Calculated properties

| Formula | Space group | Method | Remark | Result |
|---|---|---|---|---|
| LiCu2VSe4 (lithium copper vanadium selenide) | #111 | r2SCAN | - | total spin moment per formula unit 0.00 μB |
| LiY2AsSe2 | #164 | HSE06 | - | net moment per formula unit 0.00 μB |
| Sc12Co5Al intermetallic | #71 | r2SCAN | - | magnetic moment per formula unit 0.00 μB |
| KFeF4 (potassium iron fluoride) | #36 | r2SCAN | - | total spin moment 0.00 μB per formula unit |
| KCa(CO3)F | #187 | r²SCAN+rVV10 | - | net moment 0.00 μB per formula unit |
| Ni4Al intermetallic | #74 | r2SCAN | - | net moment 1.29 μB per formula unit |
| Li4AlTiSi2O8(PO4) | #9 | r2SCAN | - | total magnetic moment 0.00 μB per formula unit |
| Mg11Hg4SnTe16 (magnesium mercury tin telluride) | #115 | HSEsol | - | net magnetic moment 0.00 μB per formula unit |
| Mn2IrAl intermetallic | #123 | r2SCAN | - | magnetic moment 0.2 μB/formula unit |
| Cr2AlN (chromium aluminum nitride) | #194 | AM05+SOC | another spin order may be lower | magnetic moment per formula unit 2.54 μB |
| A15 Nb3Ga | - | PBEsol | - | total spin moment per formula unit 0.00 μB |
| Hf7S9 (hafnium sulfide) | #8 | r²SCAN+rVV10 | - | total magnetic moment 0.00 μB/formula unit |
| IrOF4 | #15 | r²SCAN+rVV10 | - | net magnetic moment 0.00 μB/formula unit |
| NiMn2I2 (nickel manganese iodide) | #164 | r²SCAN+rVV10 | - | net moment per formula unit 0.00 μB |
| FeCo4Si2 (iron cobalt silicide) | #166 | PBEsol | another spin order may be lower | net moment 4.36 μB per formula unit |
| BaBe3O4 (barium beryllium oxide) | #190 | r2SCAN | - | total spin moment 0.00 μB/formula unit |